| Compound | Symmetry | System | measured | Method | Remark | Result |
|---|---|---|---|---|---|---|
| orthorhombic intermetallic Ba₄PdZn₃ | Pmm2, No. 25 | neutral zinc vacancy (site 2 of 3), cell size N_atoms = 32 | - | r2SCAN+SOC | - | density of states within about 0.4 eV of the Fermi energy 0.860 states/eV per atom |
| monoclinic Zn₄Ag₂Au₄SrBa | C2/m, No. 12 | under 3 GPa | - | PBEsol | - | density of states within about 0.4 eV of the Fermi energy 0.349 states/eV per atom |
| LaCuZnGa2 | I-4m2 | Ni substituting for Cu, 1 in 5 | - | HSE06 | - | density of states within about 0.4 eV of the Fermi energy 0.371 states/eV per atom |
| orthorhombic intermetallic Pt₂Cu₃Ni₃ | Fmmm, No. 69 | - | - | PBEsol | - | density of states within about 0.4 eV of the Fermi energy 1.359 states/eV per atom; spin polarisation of the electronic states near the Fermi level -17.34 %; G_VRH 80.22 GPa; E_Hill 214.4 GPa; highest Gamma-point phonon wavenumber of the calculated cell 275.5 cm⁻¹; maximum local spin moment 0.376 μB |
| rhombohedral platinum cobalt oxide PtCoO₂ | R3̄m, No. 166 | nickel at the cobalt position, 1/7 substitution | - | r2SCAN | - | density of states within about 0.4 eV of the Fermi energy 0.244 states/eV per atom; spin polarisation of the electronic states near the Fermi level 32.76 %; net magnetic moment of the simulation cell (spin only) 1.795 μB; maximum local spin moment 1.465 μB |
| trigonal titanium tantalum germanide TiTaGe | P31m, No. 157 | neutral titanium vacancy, cell size N_atoms = 27 | - | r2SCAN | - | density of states within about 0.4 eV of the Fermi energy 0.441 states/eV per atom |
| Ti2NbRu6Al3 | P-3m1 | - | - | r2SCAN+SOC | - | density of states within about 0.4 eV of the Fermi energy 0.683 states/eV per atom |
| L12 Pt₃Cr | - | - | ordered moment = 2.22 μB (for Cr, 300 K, ordered alloy) | rVV10 | - | density of states within about 0.4 eV of the Fermi energy 1.104 states/eV per atom; spin polarisation of the electronic states near the Fermi level 59.79 %; maximum local spin moment 2.704 μB |
| TiMo2TaS8 | P-6m2 | +1.6% uniaxial strain along [1-100], other dimensions held | - | GFN1-xTB (tight binding) | doubtful: it relaxed to a cell whose proportions differ from the given one's by over 8% | density of states within about 0.4 eV of the Fermi energy 0.469 states/eV per atom; E_strained − E_unstrained 1.996 meV per atom; longitudinal stress in uniaxial tension (+) or compression (−) 2.177 GPa |
| monoclinic intermetallic LaPdIn₄ | P2₁/m, No. 11 | - | - | PBEsol | - | density of states within about 0.4 eV of the Fermi energy 0.372 states/eV per atom |
| TiAuZnGa | Pmmm | - | - | r2SCAN+SOC | - | density of states within about 0.4 eV of the Fermi energy 0.543 states/eV per atom |
| tetragonal intermetallic TaMnNiRh | I4̄m2, No. 119 | [001] axis strained uniaxially by +0.75% | - | HSE06 | doubtful: it relaxed to a cell whose proportions differ from the given one's by over 8% | density of states within about 0.4 eV of the Fermi energy 0.330 states/eV per atom; maximum local spin moment 4.255 μB; E_strained − E_unstrained 0.477 meV per atom; longitudinal stress in uniaxial tension (+) or compression (−) 1.522 GPa |
| cubic intermetallic ZrNbAl₄ | F4̄3m, No. 216 | titanium at the zirconium position, 1/4 substitution | - | PBEsol | - | density of states within about 0.4 eV of the Fermi energy 0.447 states/eV per atom |
| Ir3Ge | I4/mcm | - | - | r2SCAN+SOC | - | density of states within about 0.4 eV of the Fermi energy 0.583 states/eV per atom |
| triclinic zirconium titanium boride ZrTi₃B₂ | P1, No. 1 | ordered P1 structure with 46% unlike-atom pairs | - | PBEsol | - | density of states within about 0.4 eV of the Fermi energy 0.805 states/eV per atom; highest Gamma-point phonon wavenumber of the calculated cell 749.7 cm⁻¹; relative energy vs. Cm ordering -2.322 meV per atom |
| orthorhombic manganese gold silicide Mn₂Au₅Si | Pbam, No. 55 | - | - | optB86b-vdW | - | density of states within about 0.4 eV of the Fermi energy 0.556 states/eV per atom; spin polarisation of the electronic states near the Fermi level -42.93 %; maximum local spin moment 3.922 μB |
| tetragonal intermetallic Ca₂Zn₇Al | P4̄m2, No. 115 | scandium at the calcium position, 1/8 substitution | - | HISS | - | density of states within about 0.4 eV of the Fermi energy 0.351 states/eV per atom |
| monoclinic Bi₃Mg₄SbO₁₄ | C2/m, No. 12 | - | - | PBEsol | - | density of states within about 0.4 eV of the Fermi energy 0.247 states/eV per atom |
| rhombohedral intermetallic Ga₆AlBi₇ | R3m, No. 160 | lattice fixed to that of Ga₆AlSb₇ | - | PBEsol | - | density of states within about 0.4 eV of the Fermi energy 0.082 states/eV per atom |
| trigonal titanium molybdenum vanadium sulfide TiMo₂VS₈ | P3m1, No. 156 | phosphorus at the sulfur position (site 2 of 8), 1/24 substitution | - | r2SCAN+D3(BJ) | - | density of states within about 0.4 eV of the Fermi energy 0.223 states/eV per atom; spin polarisation of the electronic states near the Fermi level 2.82 %; net magnetic moment of the simulation cell (spin only) 3.783 μB; maximum local spin moment 0.987 μB |
| tetragonal intermetallic NpSn₃ | P4/mmm, No. 123 | - | NpSn3 (AuCu3 type, Pm-3m): ordered moment = 0.29 μB (for Np, from Mössbauer effect, not neutrons) | PBEsol+SOC | - | density of states within about 0.4 eV of the Fermi energy 1.448 states/eV per atom; maximum local spin moment 3.213 μB; maximum magnitude of the site-projected orbital moment 2.891 μB |
| tetragonal intermetallic Nb₃Ru | P4/mmm, No. 123 | - | - | mBEEF | - | density of states within about 0.4 eV of the Fermi energy 0.673 states/eV per atom |
| hexagonal niobium tungsten carbide Nb₂W₅C₇ | P6̄m2, No. 187 | - | - | r2SCAN | - | density of states within about 0.4 eV of the Fermi energy 0.334 states/eV per atom |
| IrGe4 | P3121 | +2% uniaxial strain along [11-20], other dimensions held | - | PBEsol | - | density of states within about 0.4 eV of the Fermi energy 0.248 states/eV per atom; E_strained − E_unstrained 4.016 meV per atom; longitudinal stress in uniaxial tension (+) or compression (−) 3.659 GPa |
| Co8Al3C | P422 | on the lattice of W8Al3C | - | PBEsol | - | density of states within about 0.4 eV of the Fermi energy 1.451 states/eV per atom; spin polarisation of the electronic states near the Fermi level -71.66 %; maximum local spin moment 1.442 μB |
| tetragonal barium zinc gallium germanide Ba₂ZnGa₄Ge₃ | P4̄m2, No. 115 | neutral barium vacancy, cell size N_atoms = 30 | - | r2SCAN | - | density of states within about 0.4 eV of the Fermi energy 0.299 states/eV per atom |
| tetragonal zirconium niobium nitride ZrNb₂N₃ | P4/nmm, No. 129 | - | - | mBEEF | - | density of states within about 0.4 eV of the Fermi energy 0.386 states/eV per atom |
| C15 ThMg₂ | - | - | - | HSEsol | - | density of states within about 0.4 eV of the Fermi energy 0.781 states/eV per atom |
| Au2CuPbTe4 | Fmm2 | - | - | GAM | - | density of states within about 0.4 eV of the Fermi energy 0.556 states/eV per atom |
| MoVSe4 | Pmma | - | - | OFR2 | - | density of states within about 0.4 eV of the Fermi energy 0.470 states/eV per atom; spin polarisation of the electronic states near the Fermi level -17.04 %; maximum local spin moment 0.707 μB |
| Cu2SnBi | P3m1 | - | - | r2SCAN | - | density of states within about 0.4 eV of the Fermi energy 0.360 states/eV per atom |
| LiZrCoPb | P4222 | - | - | r2SCAN | - | density of states within about 0.4 eV of the Fermi energy 0.408 states/eV per atom; spin polarisation of the electronic states near the Fermi level -9.57 %; maximum local spin moment 1.312 μB; relative energy vs. F4̄3m ordering 130.5 meV per atom |